We ran PET-OMAD-S (machine-learned potential) on rhombohedral Ru-Al compound RuAl (R-3m, #166) and found that its unit cell volume (hexagonal axes) is 78.92 Å³ and its number of atoms in the cell is 6. When tetragonal Ba2TiNbO6 (barium titanium niobium oxide) (P4/mmm, #123) is calculated with LDA, the unit cell volume is 128.0 Å³ and the number of formula units Z is 1. When monoclinic Mo2S3 (molybdenum sulfide) (P2_1/m, #11) is calculated with vdW-DF3-opt2, the unit cell volume is 163.0 Å³ and the number of atoms in the cell is 10. When orthorhombic RbYBr4 (rubidium yttrium bromide) (Cmc2_1, #36) is calculated with r2SCAN, the unit cell volume is 914.4 Å³ and the number of formula units Z is 4. We ran PET-OMAD-S (machine-learned potential) on AlB2-type TaB2 (P6/mmm, #191) and found that its unit cell volume is 27.10 Å³ and its number of formula units Z is 1. When Mg2CuAlSe4 (I-42m) is calculated with PBEsol+D3, the unit cell volume (Z = 2) is 375.6 Å³ and the volume per atom is 23.48 Å³. When rhombohedral KCrSeS (R3m, #160) is calculated with r2SCAN, the unit cell volume (hexagonal axes, Z = 3) is 263.3 Å³. We ran PET-MAD-S 1.6 (machine-learned potential) on hexagonal Y-In compound Y2In (P6_3/mmc, #194) and found that its unit cell volume (6 atoms) is 169.3 Å³. When Cs2TlNiCl6 (P4/mmm) is calculated with r2SCAN+rVV10, the unit cell volume is 276.5 Å³ and the number of atoms in the cell is 10. We ran PBEsol on orthorhombic Nb-W-Mo-Mn compound NbWMoMn (Imm2, #44) and found that its unit cell volume is 117.4 Å³ and its number of formula units Z is 2. When trigonal Rh-Co-Ni compound RhCo2Ni (P3m1, #156) is calculated with PBE, the unit cell volume (4 atoms) is 47.68 Å³. We ran rev-vdW-DF2 on triclinic BiSbS4 (P1, #1) and found that its unit cell volume (Z = 2) is 283.4 Å³.